Calculated properties

1. TlCuPO4 (space group C2/c): DFT-r2SCAN enthalpy of formation -1.70 eV per atom
2. cobalt iridium telluride CoIrTe₄ (space group P2/m): r2SCAN+rVV10 enthalpy of formation -0.23 eV per atom